Simulation summary

Within HSE06, negative charge carriers (e⁻) in terbium oxychloride (P4/nmm) is found to have a maximum PF/τ at 300 K of 15 ×10¹⁰ W/(m K² s), a maximum PF/τ at 600 K of 45 ×10¹⁰ W/(m K² s) and a maximum PF/τ at 900 K of 78 ×10¹⁰ W/(m K² s).